First-principles data

* MgAlTiS₄ (Imma): r2SCAN computed minimum direct band gap 0.21 eV
* BaPt₂O₆ (P3̄1m): r2SCAN shear modulus G 33.9 GPa, E-modulus 90.9 GPa, Poisson ratio (ν) 0.34, theoretical density 7.50 g/cm³, bulk modulus B 89.7 GPa, A^U 1.0